Computed values

Task: estimate the r2SCAN+rVV10 result for YF3(010) [Pnma] deposited on Cu(110) [Fm-3m] (remark: an idealized interface; this method failed its lab check).
Answer: frozen-ion inverse interfacial capacitance 2.2 m²/F and excess equivalent oxide thickness Δt_eq at fixed ionic positions 0.8 Å

Task: estimate the r2SCAN+rVV10 result for P63mc AlN(10-10) on P63/mmc Co(10-11) (remark: an idealized interface; this method failed its lab check).
Answer: frozen-ion inverse interfacial capacitance -1.4 m²/F and excess equivalent oxide thickness Δt_eq at fixed ionic positions -0.5 Å